First-principles data

compound  space group  system  theory  remark  result
Cd7ZnTe8  F-43m  substitutional nitrogen on the tellurium site, 16e site at (0.87, 0.87, 0.87), most favorable growth conditions for the defect  r2SCAN+rVV10 with HSE06 band edges  -  formation energy with Fermi level at valence band top (charge +1) 4.05 eV; formation energy with Fermi level at valence band top (charge 0) 3.37 eV; formation energy with Fermi level at valence band top (charge -1) 3.45 eV
brownmillerite C2A  -  substitutional lanthanum on the calcium site, in the growth regime where the defect forms most readily  r2SCAN with HSE06 band edges  further charges may be stable  formation energy with Fermi level at valence band top (charge +1) -2.93 eV
Ba2ZnBi2  Ibam  substitutional oxygen on the bismuth site, in the growth regime where the defect forms most readily  r2SCAN+rVV10 with HSE06 band edges  -  formation energy with Fermi level at valence band top (charge +1) 1.97 eV; formation energy with Fermi level at valence band top (charge 0) 2.33 eV; formation energy with Fermi level at valence band top (charge -1) 2.40 eV
GaAlN2  P3m1  substitutional promethium on the gallium site, in the growth regime where the defect forms most readily  r2SCAN with HSE06 band edges  -  formation energy with Fermi level at valence band top (charge +1) 2.16 eV; formation energy with Fermi level at valence band top (charge 0) 2.46 eV
CsYCdSe3  Cmcm  Gd on Cd's site, in the growth that favours it most  r2SCAN+rVV10 with HSE06 band edges  -  formation energy with Fermi level at valence band top (charge +1) -0.08 eV; formation energy with Fermi level at valence band top (charge -1) 5.39 eV